DFT results

CeIS (#61) (T = 600 K) was studied in r2SCAN+rVV10, where its median phonon mean free path for heat conduction equals 4.0 nm, its median group velocity of heat-carrying phonons equals 1.5 km s⁻¹ and its median τ of heat-carrying phonons equals 3.3 ps.
F at the S position (F_S) in stibnite S3Sb2 (#62) (4c site (0.38, 0.25, 0.56), most favorable growth conditions for this defect) was studied in r2SCAN+rVV10 with HSE06 band edges (remark: further charges may be stable), where its E_form at the VBM (q = +1) equals -0.56 eV, its E_form at the VBM (q = 0) equals 0.84 eV and its E_form at the VBM (q = -1) equals 2.10 eV.